First-principles data

PdCoGe2Si2 in R3m, no. 160, Al_{Si} defect (4-fold site), 1/8 substitution
functional: r2SCAN
cell length a: 3.934 Å
c-axis lattice parameter: 20.42 Å
mean dopant–neighbour distance over the 4 closest atoms: 2.498 Å
relative variation of the volume per atom: 0.462 %

ordered Mg0.25Zn0.75Pt in I4/mmm, no. 139
functional: r2SCAN
elastic shear modulus: 71.0 GPa
Young's modulus of elasticity: 188 GPa
Poisson's ratio (μ): 0.33
ρ: 14.4 g/cm³
modulus of hydrostatic compression: 179 GPa
universal anisotropy: 0.76

MgZn3Ga2 in Immm
functional: r2SCAN
ΔH_f: -0.1 eV atom⁻¹

BaLuCuS2Se in Cmcm
functional: vdW-DF2
orientationally averaged effective hole mass (harmonic average): 0.580 m_e

CrMoW6 in P4/mmm, no. 123
functional: r2SCAN
shortest W–Cr bond length: 2.70 Å
smallest tungsten–tungsten separation d_min: 2.70 Å
shortest W–Mo bond length: 2.73 Å

spinel Rh2MgO4, (1 0 0) surface, half a layer of Mg termination above 2 O, from the bulk band edges
functional: HSE06
surface electron affinity χ: 2.3 eV

stephanite (Ag5SbS4)
functional: BLYP
remark: it relaxed far from the starting structure
ΔH_f: -0.2 eV atom⁻¹

skutterudite Os4CeP12
functional: BEEF-vdW
bulk modulus: 170 GPa
lab value: bulk modulus = 150 GPa (filled skutterudite, LaFe4P12 type, x-ray diffraction)

SrCaIr2Fe2Sn4 in C222
functional: r2SCAN
remark: not the ground state
theoretical E_gap: 0.0 eV

copper(II) bisulfate in P21/c, no. 14
functional: r2SCAN+U
energy above the hull (EAH): 0.0 meV per atom
ρ: 2.88 g/cm³

Sr5Si2IF in I4/mcm, no. 140
functional: r2SCAN
average volume per atom: 33 Å³ per atom

Co2Sc2Ge in Immm, no. 71
functional: r2SCAN
T_Curie: 404 K
molecular-field ordering temperature: 771 K
asymptotic Curie temperature: 771 K